Compound, Symmetry, Method, Result
dihafnium silicide, No. 140, DFT (r2SCAN), volume of the conventional unit cell (12 atoms) 222.4 Å³
Co6InSnC2, No. 225, DFT (r2SCAN), volume of the conventional unit cell 448.4 Å³; number of atoms in the cell 40